Computed values

formula; space group; case; theory; remark; result
HfBa2F8; Pnma; -; DFT (r2SCAN); -; bulk modulus B_0 57 GPa
MnBiRbTe3; P2_1/m; -; r²SCAN+rVV10; -; VB1–VB2 splitting in the spin channel of the VBM 0.00 eV
TiLa2N2Se2; I4/mmm; at the lattice parameters of La2ZrN2Se2; hybrid DFT (HSE06); -; calculated direct band gap 0.959 eV
C16H22Cl2N2O6PdS2; P-1; -; r²SCAN+rVV10 shifted to the HSE06 gap; -; "RI (long-wavelength limit) 1.75; optical permittivity ε_opt 3.05; real part of the complex refractive index at 589 nm 1.79; birefringence Δn at long wavelengths 0.241; birefringence at a wavelength of 589 nm 0.264; constringence 25"
Pd3CaP; P4/nmm; -; DFT (r2SCAN); -; formation energy per atom -0.9 eV/atom
Mn2O3F; C2; -; r²SCAN+U; -; "plasma energy 1.24 eV; square root of the mean-square Fermi velocity 1.83 ×10⁵ m/s; interconnect figure of merit ρλ 63.6 ×10⁻¹⁶ Ω m²; smallest intraband plasma frequency 0.86 eV; ħω_p (max) 1.52 eV; resistivity–mean free path product along the best axis 45.2 ×10⁻¹⁶ Ω m²"
Ni4PdSc; F-43m; -; DFT-LDA; -; DOS within ~0.2 eV of E_F 1.177 states/eV per atom
WPa2NaO8; Cmmm; -; r²SCAN shifted to the HSE06 gap; -; "calculated energy difference ΔE (absorption onset minus band gap) 0.21 eV; photon energy at which the direct absorption coefficient reaches 10 μm⁻¹ 2.05 eV; absorption coefficient at 589 nm from direct transitions 18 per μm; η_max of an ideal 0.5 μm thick solar cell (direct transitions only) 21.9 %"
Ga3Ni4Sr2Si; P-4m2; -; DFT (r2SCAN); -; electronic density of states at the Fermi level N(E_F) 0.59 per eV per atom
gamma-InSe; R3m; I on Se's site, site 3a at 0 0 0.28; hybrid DFT (HSE06); -; "trap level E_t − E_v (+1/0) 1.13 eV; trap depth E_c − E_t (+1/0) 0.02 eV"
Ni16MgCa2 (11-20); R3m; -; DFT (r2SCAN); -; surface energy per unit area 1.9 J m⁻²
TcCs3O4; I-42m; -; DFT (PBEsol); doubtful; hole conductivity effective mass (directional harmonic mean) 3.579 m_0